Formula  Space group  Functional  Result
SbSe3  P4/mmm  PBE  unit cell volume (Z = 1) 102.6 Å³; volume per atom 25.64 Å³
α-PdTi  -  r2SCAN  unit cell volume (4 atoms) 61.91 Å³
BiNaSSe  R3m  PET-OMat-S (machine-learned potential)  unit cell volume (hexagonal axes, Z = 3) 311.9 Å³; volume per atom 26.00 Å³
Ag2Se  Pnma  HSE06  unit cell volume (12 atoms) 248.5 Å³; volume per atom 20.71 Å³
Al4Ga2N3As3  Pmm2  PBEsol  unit cell volume 187.7 Å³; number of formula units Z 1
Cu3SnO4  Amm2  PBEsol  unit cell volume (Z = 2) 199.8 Å³
Al16Pd9La2  Immm  r2SCAN  unit cell volume (54 atoms) 910.4 Å³
RbNa2ScB2O6  P-3m1  BEEF-vdW  unit cell volume (12 atoms) 178.9 Å³
Rh2MnHf  P4/mmm  r2SCAN  unit cell volume 63.04 Å³; number of formula units Z 1; volume per atom 15.76 Å³
ErCu2Ga2  P4/nmm  r2SCAN  unit cell volume 164.8 Å³; number of formula units Z 2
AlGaO3  Cm  PBE  unit cell volume 206.1 Å³; number of atoms in the cell 20; volume per atom 10.30 Å³
Mn6PbBa7O20  Cm  r2SCAN+U  unit cell volume (Z = 2) 953.4 Å³
GaY  Cmcm  vdW-DF3-opt2  unit cell volume 188.0 Å³; number of formula units Z 4; volume per atom 23.50 Å³
Hf2CN  Pmmn  PET-MAD-S 1.6 (machine-learned potential)  unit cell volume (8 atoms) 96.76 Å³; volume per atom 12.10 Å³
BiMnCsCl6  P312  HSE06  unit cell volume (Z = 1) 321.7 Å³
vacancy-ordered double perovskite TiRb2I6  -  r2SCAN+rVV10  unit cell volume (Z = 4) 1434 Å³
monoclinic GaTlSe2  -  LAK  unit cell volume 1946 Å³; number of atoms in the cell 64; volume per atom 30.41 Å³
TaVS5  I4mm  PBE  unit cell volume 448.2 Å³; number of formula units Z 2
wurtzite-stannite Cu2CdGeS4  Pmn21  r2SCAN+D4  unit cell volume (16 atoms) 312.5 Å³
fcc Pt  -  LDA  unit cell volume (4 atoms) 59.04 Å³
Mo5Ti  P4/mmm  CHGNet 0.3.0 (machine-learned potential)  unit cell volume 95.15 Å³; number of formula units Z 1; volume per atom 15.86 Å³
In2ReZr3  P4/mmm  r2SCAN  unit cell volume 125.3 Å³; number of atoms in the cell 6
CdSe  P4_2/mnm  r2SCAN  unit cell volume (8 atoms) 242.6 Å³; volume per atom 30.32 Å³
C6H12  P21/c  PET-OMat-S+D3(BJ) (machine-learned potential)  unit cell volume 546.9 Å³; number of atoms in the cell 72
CuAuBa2  R3m  r2SCAN  unit cell volume (hexagonal axes, 12 atoms) 459.9 Å³; volume per atom 38.33 Å³
Nb4VCrC2N4  Cm  r2SCAN+SOC  unit cell volume 245.7 Å³; number of formula units Z 2
Zn3Cu2Ni  P4/mmm  PET-OMat-S (machine-learned potential)  unit cell volume 75.87 Å³; number of formula units Z 1
rock-salt SrPo  -  PBEsol+SOC  unit cell volume (8 atoms) 311.3 Å³
NiPt2Pd  Pmmm  PBE  unit cell volume (Z = 1) 57.90 Å³
MgIn2O4  Imma  vdW-DF  unit cell volume 382.1 Å³; number of atoms in the cell 28
A15 SnTa3  -  PET-OMat-S (machine-learned potential)  unit cell volume 150.7 Å³; number of formula units Z 2
NbTaNa2O6  R3  SevenNet-0 (machine-learned potential)  unit cell volume (hexagonal axes) 371.7 Å³; number of formula units Z 3; volume per atom 12.39 Å³